{"formula": "Cu16Zn8Sn7RuS32", "sg": "Cm", "xc": "r2SCANh", "volume of the unit cell (128 atoms) [Å³]": 2514, "volume per atom [Å³]": 19.64}
{"formula": "ZrCu8In3", "sg": "P3m1", "xc": "r2SCAN meta-GGA", "volume of the unit cell [Å³]": 175.8, "number of atoms in the cell": 12}
{"formula": "Ba2Cu3AuP8", "sg": "C2", "xc": "DFT (PBEsol)", "volume of the unit cell (Z = 2) [Å³]": 572.2}
{"formula": "YCuAl2", "sg": "Cm", "xc": "r2SCAN meta-GGA", "volume of the unit cell [Å³]": 429.4, "number of formula units Z": 6}
{"formula": "TaRe2", "sg": "P-3m1", "xc": "DFT (PBE)", "volume of the unit cell (3 atoms) [Å³]": 47.94, "volume per atom [Å³]": 15.98}
{"formula": "V5Mo", "sg": "P4/mmm", "xc": "vdW-DF2", "volume of the unit cell (6 atoms) [Å³]": 86.99}
{"formula": "OsGa2Sn", "sg": "P4_2/mnm", "xc": "DFT (PBEsol)", "volume of the unit cell (16 atoms) [Å³]": 301.0, "volume per atom [Å³]": 18.81}
{"formula": "ZrCrW", "sg": "P-4m2", "xc": "DFT (PBEsol)", "volume of the unit cell [Å³]": 197.4, "number of formula units Z": 4}